First-principles data

Task: estimate the DFT-r2SCAN result for ZnInAlF6 (Imma) (remark: has imaginary modes).
Answer: most negative phonon frequency -45 cm^-1, maximum phonon frequency 702 cm^-1 and frequency of the highest longitudinal optical (LO) mode at the Γ point 688 cm^-1

Task: estimate the DFT-r2SCAN result for Ba3Zn2Sn3 (Cmcm).
Answer: perceptual lightness L* 79, CIELAB a* -1, color parameter b* -2 and chroma in the CIE L*a*b* colour space 2

Task: estimate the DFT-r2SCAN result for Mg2Sc2N (P-3m1).
Answer: mass per unit volume 2.70 g/cm³, energy of cohesion 4.12 eV atom⁻¹ and density of states at the Fermi energy 0.608 per eV per atom

Q: What does DFT-r2SCAN give for PrRuGe (P4/nmm)?
A: The superconducting critical temperature T_c at μ* = 0.10 without 4f magnetic moments is 1.7 K and the superconducting critical temperature T_c at μ* = 0.16 without 4f magnetic moments is 0.50 K.

Task: estimate the DFT-PBEsol result for NbW3C4 (Cmm2).
Answer: lowest zone-center optical phonon frequency (negative if imaginary) 166.6 cm^-1, electron-phonon coupling parameter 0.395 and electron mean free path at 300 K 8.839 nm

Q: What does DFT-r2SCAN give for ordered In0.125Ga0.875As (F-43m)?
A: The heat of formation is -0.43 eV atom⁻¹.

Q: What does DFT (LDA) give for TaK2FrO4 (I-42m)?
A: The conduction-band effective mass is 0.45 mₑ.

Task: estimate the GW (G0W0@r²SCAN) result for Tb3Cu3Sb4 (I-43d).
Answer: quasiparticle weight at the valence band maximum 0.77 and CBM quasiparticle weight Z 0.77

Task: estimate the DFT-r2SCAN result for TlPaNpO6 (Imma).
Answer: average Bader charge of Tl 0.85 e, average Bader charge of Pa 3.01 e, average Bader charge of Np 2.87 e and average Bader charge of O -1.12 e

Task: estimate the DFT-r2SCAN result for Al3CuV2 (P63/mmc).
Answer: average volume per atom 14.3 Å³/atom

Q: What does GFN1-xTB (tight binding) give for ordered In0.8Al0.2N (Imm2) (remark: without LO-TO splitting)?
A: The highest-frequency Γ mode without LO–TO splitting is 480 cm^-1.

Task: estimate the DFT-HSE06 result for Ag2InGaSe2Te2 (C2) (+1% biaxial strain in the (001) plane) (remark: without LO-TO splitting).
Answer: highest-frequency Γ mode without LO–TO splitting 222 cm^-1